DFT results

compound; space group; theory; result
Ta3W2Mo; P4/mmm; r²SCAN; "volume of the unit cell 100.4 Å³; number of atoms in the cell 6; volume per atom 16.73 Å³"
SrCa5Pb3; Imm2, no. 44; r²SCAN; "volume of the unit cell 677.2 Å³; number of atoms in the cell 18"
In2AlSb3; Imm2, no. 44; r²SCAN; "volume of the unit cell (12 atoms) 397.5 Å³; volume per atom 33.12 Å³"
elpasolite Cs2LiYCl6; -; PET-OMat-S+D3(BJ) (machine-learned potential); "volume of the unit cell (40 atoms) 1134 Å³; volume per atom 28.35 Å³"